First-principles data

With r2SCAN meta-GGA, we obtain for NbW$_{3}$Be$_{8}$ (P3m1, no. 156) a field gradient Vzz (Nb) of -1.33 ×10²¹ V/m², a field gradient's asymmetry (Nb) of 0.00, a quadrupole coupling size (Nb) of 10.3 MHz and a highest NQR line (Nb) of 1.71 MHz.
Calculations on Zr$_{3}$NbC$_{2}$N$_{2}$ (P$\bar{6}$m2, no. 187) with DFT (PBEsol) (remark: without LO-TO splitting) yield a highest zone-center phonon frequency of 685 cm-1.